First-principles data

crystal, space group, system, functional, remark, result
trigonal PbZnS₂, "P3m1, No. 156", external pressure of 2 GPa, DFT (r2SCAN), -, lattice parameter a 3.850 Å; unit-cell parameter c 7.805 Å; theoretical density 5.582 g/cm^3; mean NN distance 2.432 Å; ⟨d⟩ from the Zn site to its 4 NNs 2.335 Å
monoclinic BaPuBr₄, "C2/c, No. 15", -, r2SCAN+rVV10, -, magnetic polarization J 0.36 T
BaGa(BO3)F2, P63/m, -, DFT (r2SCAN), -, shear modulus G 43 GPa; elastic modulus 109 GPa
tetragonal Y₅IrS₄, "I4/mmm, No. 139", -, DFT (r2SCAN), -, Y–Ir nearest-neighbor distance 2.72 Å; Y–S nearest-neighbor distance 2.78 Å
Fm-3m Pt(111) on P63/mmc Ti3SiC2(0001), -, -, r2SCAN+rVV10, -, interface separation energy 6.10 J m-2; shortest nearest-neighbour distance across the interface 2.47 Å; V_CPD 0.982 eV
orthorhombic Ca₂Mg₂AsSe₂Cl, "Imm2, No. 44", -, PET-OMAD-S (machine-learned potential), -, "speed of sound (shear waves, polycrystal) 2.869 km/s; elastic-constant Debye temperature T_D 333.5 K"
amorphous Si65Ge24Zr11 oxide, -, -, DFT (r2SCAN), a learned potential made the glass, static dielectric constant ε_0 5.053
orthorhombic Li₅FeF₈, "Cmmm, No. 65", -, r2SCAN+U shifted to the HSE06 gap, -, "direct absorption onset at α = 1 μm⁻¹ 6.15 eV; calculated absorption onset energy minus bandgap 1.00 eV; direct absorption onset at α = 10 μm⁻¹ 6.22 eV; direct absorption coefficient at 589 nm 0.00 per μm; ideal solar cell efficiency η (thickness L = 0.5 μm, direct absorption) 0.0 %"
Hf3ZrO8, P1, "F on O's site, site 1a at 0.34 0.64 0.6", r2SCAN with HSE06 band edges, -, (+1/0) CTL above the VBM 5.08 eV; (+1/0) CTL below the CBM 0.71 eV
trigonal BaInP, "P3m1, No. 156", -, DFT (PBEsol), -, lowest optical phonon frequency at Γ (imaginary shown as negative) 92.05 cm-1
orthorhombic ZnGeN2, Pna21, "N vacancy, site 4a at 0.1 0.14 0.39", r2SCAN with HSE06 band edges, further charges may be stable, no. of unpaired e⁻ (charge +3) 0.00; no. of unpaired e⁻ (charge +1) 0.00; no. of unpaired e⁻ (charge 0) 1; no. of unpaired e⁻ (charge -1) 0.00
monoclinic CoPd₂, "C2/m, No. 12", "(001) slab, thickness t = 17.8 Å", DFT (r2SCAN), -, net spin moment 0.92 μ_B/atom
K2UI4Br2, C2/m, -, r2SCAN+U, -, net spin moment 0.00 μ_B/atom
wurtzite-derived Zn₂PN₃, -, "ε_[100] = +2.4%, uniaxial", DFT (PBEsol), -, directional harmonic mean hole mass ⟨1/m_h*⟩⁻¹ 0.844 mₑ; total energy per atom referenced to zero strain 4.898 meV/atom; applied uniaxial stress (σ > 0 for tension) 6.357 GPa
trigonal K₂BaMnV₂O₈, "P3̄m1, No. 164", "K 2p core level, reference: potassium, in space group 229", DFT (r2SCAN), -, binding energy below the valence band edge 292.02 eV; core-level ΔE_b -2.58 eV; initial-state contribution to the binding energy shift -3.75 eV; final-state contribution to the core-level shift 1.17 eV
"melt-quenched amorphous HfO₂–TiO₂ (79 mol% HfO₂, 21 mol% TiO₂)", -, -, r2SCAN+rVV10, a learned potential made the glass; this method failed its lab check; its conductivities tend to be low, κ_AF at 100 K 0.399 W/(m K); κ_AF at 150 K 0.563 W/(m K); κ_AF at 200 K 0.690 W/(m K); κ_AF at 250 K 0.784 W/(m K); κ_AF at 400 K 0.938 W/(m K); κ_AF at 500 K 0.986 W/(m K)
tetragonal LaTaNbIr₂, "I4̄m2, No. 119", -, optB88-vdW, -, ΔE_f -0.61 eV/atom
orthorhombic BaLaIn₆, "Pmm2, No. 25", -, DFT (r2SCAN), -, average volume per atom 29.4 Å³/atom
Zn3BeO4, Pmn21, "Li on Be's site, in the growth that favours it most", r2SCAN with HSE06 band edges, further charges may be stable, defect formation energy at mid-gap 0.80 eV
orthorhombic PbPdO₂, "Imma, No. 74", -, HSE06+SOC, -, Seebeck coefficient S of the undoped material at 600 K 210 μV/K; Seebeck coefficient S of the undoped material at 900 K 122 μV/K
triclinic Ge₃Se₄O₂, "P1, No. 1", biaxially strained by -2.4% in the (010) plane, DFT (r2SCAN), -, lowest optical phonon frequency at Γ (imaginary shown as negative) 43.38 cm-1; mean electronic dielectric constant ε_∞ 6.508; directionally averaged long-wavelength refractive index 2.551
tetragonal SrLa₂MgN, "P4/mmm, No. 123", -, r2SCAN+rVV10, -, average volume per atom 28.4 Å³/atom
orthorhombic BaRh₂Zn, "Pmmn, No. 59", -, DFT (r2SCAN), -, average volume per atom 23.7 Å³/atom
rhombohedral In₂B₂Al₃Sb₇, "R3m, No. 160", -, PET-OMat-S (machine-learned potential), -, ΔE_f 0.19 eV/atom
"crystalline TiWN₂/a-ZrO₂ interface, interfacial oxygen 4.5 nm⁻²", -, -, DFT (r2SCAN), a learned potential made the glass; this method failed its lab check, effective work function 4.651 eV
monoclinic Fe₄NiPd₂Pt₂, "C2/m, No. 12", -, DFT (r2SCAN), -, average volume per atom 13.5 Å³/atom
ScNi4As2, P42/mnm, -, DFT (r2SCAN), -, ρλ figure of merit along the worst transport axis 24.3 ×10⁻¹⁶ Ω m²
tetragonal Cs₂InF₅, "P4/mmm, No. 123", "neutral In vacancy, 32-atom cell, chemical potentials of the pure elements", r2SCAN+rVV10, -, formation energy 13.70 eV
monoclinic W₂MoN₅, "Pc, No. 7", -, DFT (r2SCAN), -, ΔE_f -0.46 eV/atom
Cs3Tb2DyS6, C2/m, self-trapped electron, r2SCAN+rVV10, no self-trapped carrier was found, polaron binding energy 0.00 eV
orthorhombic CdGaAsS, "Pmn2₁, No. 31", -, hybrid DFT (HSE06), -, calculated direct band gap 1.49 eV
melt-quenched amorphous O₅₇.₁₄Al₂₈.₅₇Mg₁₄.₂₉, -, H at an interstitial site, hybrid DFT (HSE06), this method missed its lab check; a learned potential made the glass; only 2 of 6 sites gave a value, "std. dev. over sites, vertical level vs. VBM, -1 → 0 0.45 eV"